First-principles data

PBEsol gives IrCr2SbO8 (space group Cmmm) (-1.5% uniaxial strain along [001]) a magnetization M of 0.3 Bohr magnetons per atom.
r2SCAN-L gives antiperovskite Ni3ZnC (+0.8% biaxial strain in the (001) plane) a volume of 11 Å³/atom.
r2SCAN+rVV10 with HSE06 band edges predicts that Pnma BaCu2S2(001) on F-43m InP(110) has an E_v(BaCu2S2) - E_v(InP) of 0.400 eV and an E_c(BaCu2S2) - E_c(InP) of 1.05 eV.
DD-RSH-CAM gives interstitial Fe in wurtzite AlN (space group P63mc) a zero-phonon line for hole capture in charge state 0 of 5.55 eV, an E_rel (h⁺ capture at q = 0) of 1.28 eV, a mean phonon energy ħω for hole capture at q = 0 of 75 meV, a lower limit on the Huang–Rhys factor for hole capture by a center of charge 0 of 17.0, a crossing-point barrier for nonradiative multiphonon hole capture by the center in charge state 0 of 3.58 eV and a PL peak position for radiative hole capture by the 0 charge state of 4.28 eV.
r2SCAN gives Pd3Se2 (space group R32) a free-carrier plasma frequency of 3.42 eV, an rms band velocity at the Fermi level of 4.77 ×10⁵ m/s, a figure of merit ρ_0λ of 21.4 ×10⁻¹⁶ Ω m², a ħω_p,min of 3.39 eV, a ħω_p (max) of 3.49 eV and a resistivity × MFP along the best axis of 21.2 ×10⁻¹⁶ Ω m².
r2SCAN gives BaSrHfZrO6 (space group F-43m) a volume of 14 Å³/atom.
LDA predicts that ZrSSe (space group P-3m1) has a calculated lowest direct bandgap of 1.006 eV.
r2SCAN gives VRu2Ir (space group P1) a single-crystal elastic constant C24 of -2.1 GPa, a single-crystal elastic constant C25 of -7.8 GPa, a single-crystal elastic constant C26 of 4.7 GPa, a single-crystal elastic constant C34 of -3.9 GPa, a single-crystal elastic constant C35 of -0.8 GPa and a single-crystal elastic constant C36 of 6.4 GPa.